Calculated properties

We ran optB86b-vdW on intermetallic CaCdBi (space group I4/mmm, tetragonal) and found that its cell volume is 335.9 Å³ and its number of atoms in the cell is 12.
We ran r2SCAN+rVV10 on Ba6Sb2PN (space group P21/c, monoclinic) and found that its cell volume is 751.0 Å³ and its number of atoms in the cell is 20.
We ran rSCAN on In2GaPSb2 (space group P3m1, trigonal) and found that its cell volume is 179.2 Å³ and its number of formula units Z is 1.
We ran DFT-r2SCAN on intermetallic SrCu4Ag (space group Cmmm, orthorhombic) and found that its cell volume is 201.5 Å³ and its number of formula units Z is 2.
We ran DFT (LDA) on ZrTiSe4 (space group I-4m2) and found that its cell volume is 272.2 Å³, its number of formula units Z is 2 and its volume per atom is 22.68 Å³.
We ran DFT-r2SCAN on Mg2Cd2ZnHg3Te8 (space group Cm, monoclinic) and found that its cell volume is 1090 Å³, its number of atoms in the cell is 32 and its volume per atom is 34.06 Å³.
We ran DFT-PBEsol on wurtzite BP and found that its cell volume is 46.20 Å³ and its number of formula units Z is 2.
When Mg2Sb2SeS3I2 (space group Cm) is calculated with DFT (LDA), the cell volume is 483.0 Å³ and the number of formula units Z is 2.
We ran r2SCAN+U on nickel iron fluoride (NiFe2F6) (space group C2/m, monoclinic) and found that its cell volume is 222.8 Å³ and its number of formula units Z is 2.
When GaAlNSb (space group P3m1) is calculated with DFT-PBE, the cell volume is 78.18 Å³ and the number of atoms in the cell is 4.
When intermetallic Lu12Co5Pd2 (space group Imm2, orthorhombic) is calculated with DFT-r2SCAN, the cell volume is 817.8 Å³, the number of formula units Z is 2 and the volume per atom is 21.52 Å³.
When GeBiSbSe4 (space group R3m) is calculated with rev-vdW-DF2, the cell volume (hexagonal axes) is 558.1 Å³ and the number of atoms in the cell is 21.
When SbBN2 (space group P-62m, hexagonal) is calculated with rev-vdW-DF2, the cell volume is 146.7 Å³, the number of atoms in the cell is 12 and the volume per atom is 12.23 Å³.
When cesium iron fluoride (Cs3FeF5) (space group C2/c, monoclinic) is calculated with r2SCAN+U, the cell volume (Z = 4) is 826.6 Å³.
We ran DFT-r2SCAN on AuGeS (space group Pmn21, orthorhombic) and found that its cell volume is 121.4 Å³ and its number of atoms in the cell is 6.
When hafnium vanadium oxide (HfV3O8) (space group C2/m, monoclinic) is calculated with DFT (LDA), the cell volume is 241.9 Å³ and the number of atoms in the cell is 24.
When Zr6N5O (space group C2/m) is calculated with MACE-MPA-0 (machine-learned potential), the cell volume is 296.5 Å³, the number of formula units Z is 2 and the volume per atom is 12.36 Å³.
We ran DFT-PBEsol on barium lanthanum nickel phosphide (BaLaNi2P2) (space group P-3m1, trigonal) and found that its cell volume (Z = 1) is 119.2 Å³ and its volume per atom is 19.87 Å³.
We ran DFT-r2SCAN on CrB2O6 (space group P-1) and found that its cell volume (Z = 2) is 249.5 Å³.
When intermetallic Rh2NbGa (space group Fm-3m, cubic) is calculated with DFT-r2SCAN, the cell volume is 239.2 Å³ and the number of atoms in the cell is 16.
When β′-AuZn is calculated with DFT-r2SCAN, the cell volume is 31.20 Å³ and the number of atoms in the cell is 2.
We ran DFT-r2SCAN on strontium copper tantalum oxide (Sr2CuTaO6) (space group C2/m, monoclinic) and found that its cell volume (Z = 4) is 487.2 Å³ and its volume per atom is 12.18 Å³.
When intermetallic NiLi7 (space group Fm-3m, cubic) is calculated with DFT-PBEsol, the cell volume (Z = 4) is 505.9 Å³ and the volume per atom is 15.81 Å³.
When Ga2CrPuO8 (space group Cmmm) is calculated with DFT-r2SCAN, the cell volume is 258.5 Å³ and the number of atoms in the cell is 24.
When AgBiTe2 (space group R3m) is calculated with r2SCAN+D3(BJ) (remark: doubtful: it relaxed to a cell whose proportions differ from the given one's by over 8%), the cell volume (hexagonal axes, 12 atoms) is 441.8 Å³ and the volume per atom is 36.82 Å³.
When La2Pd2Ge (space group C2/c) is calculated with DFT-r2SCAN, the cell volume is 452.6 Å³ and the number of formula units Z is 4.
When Ca7AgMg16F48 (space group C2/m) is calculated with r2SCAN0, the cell volume is 1842 Å³, the number of atoms in the cell is 144 and the volume per atom is 12.79 Å³.
We ran r2SCAN+SOC on intermetallic YAg2In (space group Fm-3m, cubic) and found that its cell volume is 335.7 Å³ and its number of formula units Z is 4.
When GeSiC2 (space group P63mc, hexagonal) is calculated with DFT-PBEsol, the cell volume (8 atoms) is 88.83 Å³ and the volume per atom is 11.10 Å³.
We ran PET-OMat-S (machine-learned potential) on intermetallic Ta5Mo2 (space group R-3m, rhombohedral) and found that its cell volume (hexagonal axes) is 366.3 Å³ and its number of formula units Z is 3.
When intermetallic NaNi2Pt4Au3 (space group R-3m, rhombohedral) is calculated with DFT-r2SCAN, the cell volume (hexagonal axes) is 927.0 Å³ and the number of atoms in the cell is 60.
We ran DFT-r2SCAN on Rh2Al3 (space group P-3m1) and found that its cell volume is 76.35 Å³ and its number of atoms in the cell is 5.